Simulation summary

Compound  Space group  Case  experiment  Theory  Result
Na$_{6}$AgF$_{12}$  P$\bar{1}$, #2  -  -  r²SCAN, harmonic, at constant volume  r²SCAN-calculated harmonic lattice heat capacity C$_{v}$ at 298 K 424 J/(mol K)
CaCo3CuB  P6/mmm  +1.5% biaxial strain in the (0001) plane  -  PBEsol+DMFT  linear specific heat coefficient γ 46.932 mJ/(mol K²)
CsV$_{2}$Cl$_{8}$  C2/m, #12  -  -  r²SCAN+U+rVV10  energy above the hull (EAH) 93 meV atom⁻¹; density of states at the Fermi energy 0.64 per eV per atom; unenhanced Sommerfeld coefficient γ 16.7 mJ/(mol K²); density 2.49 g/cm^3
Ba$_{3}$Rh$_{2}$ZrO$_{9}$  P6$_{3}$/mmc, #194  -  -  r²SCAN  heat capacity C$_{v}$ at 50 K 64 J/(mol K); heat capacity C$_{v}$ at 100 K 147 J/(mol K); heat capacity C$_{v}$ at 200 K 255 J/(mol K); heat capacity C$_{v}$ at 298 K 306 J/(mol K); heat capacity C$_{v}$ at 600 K 354 J/(mol K); heat capacity C$_{v}$ at 1000 K 366 J/(mol K)
La$_{4}$Ag$_{2}$Au$_{3}$  C2/m, #12  -  -  r²SCAN  energy above the hull (EAH) 98 meV atom⁻¹; cohesive energy 4.13 eV atom⁻¹; density of states at the Fermi energy 0.83 per eV per atom; unenhanced Sommerfeld coefficient γ 17.64 mJ/(mol K²); density 9.56 g/cm^3; heat of formation with spin-orbit effects included -0.619 eV atom⁻¹
Y$_{2}$BiSbO$_{8}$  Cmmm, #65  -  -  r²SCAN  wavenumber of the lowest-lying optical phonon at the Brillouin zone centre (negative if imaginary) 86.80 cm^-1; isotropically averaged linear thermal expansion coefficient (TEC) at 300 K 3.469 ppm/°C; thermodynamic Grüneisen parameter γ$_{th}$ at 300 K 0.697; C$_{p}$(300 K) 234.5 J/(mol K); 298.15 K entropy 240.8 J/(mol K)
Sc$_{2}$TiPt$_{2}$In$_{3}$  Amm2, #38  -  -  r²SCAN  energy above the hull (EAH) 7 meV atom⁻¹; cohesive energy 4.76 eV atom⁻¹; density of states at the Fermi energy 0.43 per eV per atom; unenhanced Sommerfeld coefficient γ 8.16 mJ/(mol K²); density 9.29 g/cm^3; heat of formation with spin-orbit effects included -0.840 eV atom⁻¹
RuGe$_{4}$  P3$_{1}$21, #152  -  -  PBEsol+DMFT  linear specific heat coefficient γ 3.555 mJ/(mol K²)
Ti$_{4}$N  Pm$\bar{3}$m, #221  -  -  GGA-PBEsol  wavenumber of the lowest-lying optical phonon at the Brillouin zone centre (negative if imaginary) 194.3 cm^-1; isotropically averaged linear thermal expansion coefficient (TEC) at 300 K 5.693 ppm/°C; thermodynamic Grüneisen parameter γ$_{th}$ at 300 K 1.132; C$_{p}$(300 K) 108.50 J/(mol K); 298.15 K entropy 118.45 J/(mol K)
VMnRuGa  F$\bar{4}$3m, #216  -  -  r²SCAN  energy above the hull (EAH) 90 meV atom⁻¹; cohesive energy 4.60 eV atom⁻¹; density of states at the Fermi energy 0.42 per eV per atom; unenhanced Sommerfeld coefficient γ 4.00 mJ/(mol K²); density 8.64 g/cm^3
Ti$_{2}$VGa  Cmcm, #63  double counting: fixed, bands: pbesol, kelvin: 600  -  PBEsol+DMFT at 600 K with a fixed double counting  smaller of the magnetic-ion shares of the valence and conduction band edge states in DMFT, taken as 0 when no gap exists or a wide band sets it 0.00 %; electronic heat capacity coefficient by DMFT 16.8 mJ/(mol K²)
Ti$_{3}$Sn$_{7}$O$_{20}$  Cmmm, #65  -  -  r²SCAN  vibrational entropy S$_{vib}$ at T = 50 K 21 J/(mol K); vibrational entropy S$_{vib}$ at T = 100 K 105 J/(mol K); vibrational entropy S$_{vib}$ at T = 200 K 318 J/(mol K); vibrational entropy S$_{vib}$ at T = 298 K 516 J/(mol K); vibrational entropy S$_{vib}$ at T = 600 K 957 J/(mol K); vibrational entropy S$_{vib}$ at T = 1000 K 1320 J/(mol K)
Ir$_{3}$Ni$_{4}$  I4/mmm, #139  -  -  PBEsol+DMFT  linear specific heat coefficient γ 38.409 mJ/(mol K²)
CoMn  P3m1, #156  -  -  PBEsol+DMFT  linear specific heat coefficient γ 13.560 mJ/(mol K²)
HoCrO$_{3}$  Pnma, #62  -  -  r²SCAN+U  vibrational entropy S$_{vib}$ at T = 50 K 5.5 J/(mol K); vibrational entropy S$_{vib}$ at T = 100 K 21.0 J/(mol K); vibrational entropy S$_{vib}$ at T = 200 K 57.5 J/(mol K); vibrational entropy S$_{vib}$ at T = 298 K 91.5 J/(mol K); vibrational entropy S$_{vib}$ at T = 600 K 166.0 J/(mol K); vibrational entropy S$_{vib}$ at T = 1000 K 226.5 J/(mol K)
Fe$_{12}$P$_{5}$  R32, #155  -  -  r²SCAN  energy above the hull (EAH) 41 meV atom⁻¹; cohesive energy 4.54 eV atom⁻¹; density of states at the Fermi energy 0.43 per eV per atom; unenhanced Sommerfeld coefficient γ 17.0 mJ/(mol K²); density 7.19 g/cm^3
VRhSn  F$\bar{4}$3m, #216  -  -  GGA-PBEsol  wavenumber of the lowest-lying optical phonon at the Brillouin zone centre (negative if imaginary) 200.0 cm^-1; isotropically averaged linear thermal expansion coefficient (TEC) at 300 K 7.218 ppm/°C; thermodynamic Grüneisen parameter γ$_{th}$ at 300 K 1.652; C$_{p}$(300 K) 70.44 J/(mol K); 298.15 K entropy 93.93 J/(mol K)
BaYCuTe$_{3}$  Cmcm, #63  -  -  r²SCAN+rVV10, harmonic, at constant volume  r²SCAN-calculated harmonic lattice heat capacity C$_{v}$ at 298 K 146.4 J/(mol K)
Cu2MnTi3Se8  R-3m  -  -  r²SCAN  energy above the hull (EAH) 10 meV atom⁻¹; cohesive energy 4.24 eV atom⁻¹; density of states at the Fermi energy 0.28 per eV per atom; unenhanced Sommerfeld coefficient γ 9.4 mJ/(mol K²); density 5.44 g/cm^3
CoIr2Se6  Pnnm  -  -  r²SCAN  energy above the hull (EAH) 83 meV atom⁻¹; cohesive energy 4.10 eV atom⁻¹; density of states at the Fermi energy 0.50 per eV per atom; unenhanced Sommerfeld coefficient γ 10.53 mJ/(mol K²); density 8.93 g/cm^3; heat of formation with spin-orbit effects included -0.306 eV atom⁻¹
Nb$_{3}$Ge$_{2}$  P4/mbm, #127  -  -  r²SCAN, harmonic, at constant volume  r²SCAN-calculated harmonic lattice heat capacity C$_{v}$ at 298 K 116.0 J/(mol K)
TiMnGa$_{2}$  P4/mmm, #123  -  -  r²SCAN  energy above the hull (EAH) 37 meV atom⁻¹; cohesive energy 3.76 eV atom⁻¹; density of states at the Fermi energy 0.61 per eV per atom; unenhanced Sommerfeld coefficient γ 5.72 mJ/(mol K²); density 6.79 g/cm^3
BrCl  Cmcm, #63  -  -  r²SCAN+rVV10  vibrational entropy S$_{vib}$ at T = 50 K 16.2 J/(mol K); vibrational entropy S$_{vib}$ at T = 100 K 36.2 J/(mol K); vibrational entropy S$_{vib}$ at T = 200 K 64.6 J/(mol K); vibrational entropy S$_{vib}$ at T = 298 K 83.2 J/(mol K); vibrational entropy S$_{vib}$ at T = 600 K 117.2 J/(mol K); vibrational entropy S$_{vib}$ at T = 1000 K 142.4 J/(mol K)
NiGeF6  R-3  -  -  r²SCAN, quasi-harmonic to first order, at constant pressure, with the electrons' part, if any  C$_{p}$(300 K) from r2SCAN 161.6 J/(mol K)
Sn$_{3}$TeSe$_{2}$  Immm, #71  -  -  r²SCAN+rVV10  energy above the hull (EAH) 46 meV atom⁻¹; cohesive energy 3.42 eV atom⁻¹; density of states at the Fermi energy 0.02 per eV per atom; unenhanced Sommerfeld coefficient γ 0.30 mJ/(mol K²); density 6.24 g/cm^3; heat of formation with spin-orbit effects included -0.356 eV atom⁻¹
rock salt EuTe  -  -  heat capacity = 52.17 J/(mol K)  r²SCAN+rVV10  heat capacity C$_{v}$ at 50 K 29.2 J/(mol K); heat capacity C$_{v}$ at 100 K 43.0 J/(mol K); heat capacity C$_{v}$ at 200 K 48.0 J/(mol K); heat capacity C$_{v}$ at 298 K 49.0 J/(mol K); heat capacity C$_{v}$ at 600 K 49.6 J/(mol K); heat capacity C$_{v}$ at 1000 K 49.8 J/(mol K)
MnPt$_{2}$Ga$_{2}$  Pmmn, #59  -  -  r²SCAN  energy above the hull (EAH) 51 meV atom⁻¹; cohesive energy 4.68 eV atom⁻¹; density of states at the Fermi energy 0.34 per eV per atom; unenhanced Sommerfeld coefficient γ 4.00 mJ/(mol K²); density 11.84 g/cm^3; heat of formation with spin-orbit effects included -0.611 eV atom⁻¹
Ir$_{4}$CoAl$_{5}$  P4/mmm, #123  -  -  PBEsol+DMFT  linear specific heat coefficient γ 7.28 mJ/(mol K²)
CdAs2  Pna21  -  -  PET-OMAD-S (machine-learned potential)  wavenumber of the lowest-lying optical phonon at the Brillouin zone centre (negative if imaginary) 33.37 cm^-1; isotropically averaged linear thermal expansion coefficient (TEC) at 300 K 6.246 ppm/°C; thermodynamic Grüneisen parameter γ$_{th}$ at 300 K 0.608; C$_{p}$(300 K) 71.52 J/(mol K); 298.15 K entropy 119.73 J/(mol K)
BiAlSe$_{2}$F$_{4}$  P1, #1  -  -  PET-MAD, harmonic, on a structure that the potential relaxed and DFT didn't  upper edge divided by lower edge of the lowest-frequency gap in the phonon spectrum computed with a machine-learning force field (1 without a gap) 1.03; vibrational zero-point energy calculated with a machine learning force field 48.0 meV atom⁻¹; vibrational entropy at 298 K by a learned potential 235.2 J/(mol K)
Sc2NiGa  P4/mmm  -  -  PBEsol+DMFT  linear specific heat coefficient γ 6.072 mJ/(mol K²)
Eu$_{2}$Y$_{3}$S$_{6}$  C2/m, #12  -  -  r²SCAN  energy above the hull (EAH) 1 meV atom⁻¹; cohesive energy 5.56 eV atom⁻¹; density of states at the Fermi energy 0.22 per eV per atom; unenhanced Sommerfeld coefficient γ 5.7 mJ/(mol K²); density 4.63 g/cm^3